Calculated properties

potassium vanadium sulfide (K2VS3) in P-1; r2SCAN+rVV10; nearest neighbours (V–S): 2.14 Å; nearest neighbours (K–S): 3.18 Å
LiGa (110) [Fd-3m]/Ca2Si (011) [Pnma]; r2SCAN+rVV10 with HSE06 band edges (remark: this method failed a lab check: a barrier's change between two metals on one substrate); electron barrier: 0.54 eV; hole barrier: 0.14 eV
crystalline Ni3Ti on amorphous HfO2; r2SCAN with HSE06 band edges (remark: a learned potential made the glass; doubtful); hole barrier: 3.888 eV
Nb2Pt3 intermetallic in Immm; DFT (r2SCAN); plasma frequency: 5.98 eV; rms Fermi velocity: 6.25 ×10⁵ m/s; resistivity times mean free path: 8.94 ×10⁻¹⁶ Ω m²; lowest plasma frequency: 3.89 eV; highest plasma frequency: 7.47 eV; resistivity times mean free path along best axis: 6.05 ×10⁻¹⁶ Ω m²
Zn2Hf8C3N3 in P-3m1; DFT (r2SCAN); mean Bader basin volume (Hf): 12.6 Å³; mean Bader basin volume (Zn): 22.6 Å³; mean Bader basin volume (C): 13.6 Å³; mean Bader basin volume (N): 12.3 Å³
BaCu6Ge2S8 in Pbcm; DFT (r2SCAN); energy above hull: 24 meV/atom; cohesive energy: 3.97 eV/atom; density: 4.78 g/cm³
C4H6O6 in P-1; r2SCAN+rVV10; mean electron mass: 2.30 electron masses
titanium nickel silicide (TiNi2Si6) in P-3m1; hybrid DFT (HSE06); density of states within about 0.2 eV of the Fermi level: 0.267 states/eV per atom
zirconium titanium ruthenium boride (Zr2TiRu5B2) in P4/mbm; DFT (r2SCAN); nearest neighbours (Ru–B): 2.21 Å; nearest neighbours (Ti–Ru): 2.63 Å; nearest neighbours (Zr–B): 2.67 Å
Ti6CuSn2 in P-62m; DFT (r2SCAN); volume: 17.9 Å³ per atom
Rb3ClBr2 in P-3m1; hybrid DFT (HSE06); calculated smallest direct gap: 5.482 eV; shear modulus (Hill average): 7.07 GPa; Young's modulus (Hill average): 18.02 GPa; elastic constant C11: 22.14 GPa; elastic constant C12: 7.54 GPa; elastic constant C13: 10.21 GPa
BaPd (010) [Cmcm]/InGaP2 (001) [P-4m2] [zincblende (100)]; r2SCAN+rVV10; shortest distance across: 2.26 Å; interface dipole: -2.66 eV
Mg5Ag6Al intermetallic in C2/m; r2SCAN+D3(BJ)-ATM; density of states within about 0.4 eV of the Fermi level: 0.252 states/eV per atom
Ti12GaAl3 intermetallic in Pmmm; DFT (r2SCAN); nearest neighbours (Ti–Ti): 2.52 Å; nearest neighbours (Ti–Ga): 2.82 Å; nearest neighbours (Ti–Al): 2.85 Å
Cu2S3O12 in R-3; DFT (r2SCAN); mean electron mass: 7.60 electron masses
PaHTe2 in R3m; hybrid DFT (HSE06); calculated least direct gap: 1.84 eV; calculated band gap with spin-orbit coupling: 1.33 eV; calculated least direct gap with spin-orbit coupling: 1.65 eV
Zn3SeS2 in Cc, S vacancy, site 4a at 0.39 0.25 0.63; r2SCAN with HSE06 band edges (remark: further charges may be stable); zero phonon line (electron capture at charge +1): 1.86 eV; relaxation energy (electron capture at charge +1): 1.17 eV; mean phonon energy (electron capture at charge +1): 13 meV; lower bound on the Huang Rhys factor (electron capture at charge +1): 88.8; classical barrier to nonradiative capture (electron capture at charge +1): 0.10 eV; emission peak if radiative (electron capture at charge +1): 0.69 eV
stannite ZnCu2GeSe4, under biaxial strain of +2% in the (100) plane, other dimensions fixed; DFT-PBEsol; energy relative to the unstrained cell: 7.704 meV/atom; mean in-plane stress, positive in tension: 2.760 GPa
Zr5O2N5 in Cm; DFT (r2SCAN); resistivity times mean free path along worst axis: 171 ×10⁻¹⁶ Ω m²
SnAgTeSe in R-3m, 119Sn Mössbauer resonance; r2SCAN+rVV10; isomer shift against CaSnO3 or SnO2 (Sn): 2.79 mm/s; quadrupole splitting (Sn): -0.15 mm/s; field gradient Vzz (Sn): 1.80 ×10²¹ V/m²; field gradient's asymmetry (Sn): 0.00
hafnium molybdenum gallium carbide (Hf2Mo4Ga3C3) in C2/c; DFT (r2SCAN); states at the Fermi level: 0.46 per eV per atom
manganese oxide (Mn2O3) in R-3, -1% (0001) biaxial strain; SevenNet-l3i5 (machine-learned potential) (remark: doubtful); lowest optical phonon at the zone centre (negative if imaginary): 42.91 cm⁻¹
Ba2AgZn4Al3 in P-4m2; DFT (r2SCAN); interband ε2 (0.5 eV): 71; interband ε2 (0.75 eV): 46; interband ε2 (1 eV): 31; interband ε2 (1.25 eV): 21; interband ε2 (1.5 eV): 21; interband ε2 (2 eV): 18
NdB3O6 in C2/c, interstitial H, in the growth that favours it most; r2SCAN with HSE06 band edges; formation energy with Fermi level at valence band top (charge +1): -1.70 eV; formation energy with Fermi level at valence band top (charge -1): 5.46 eV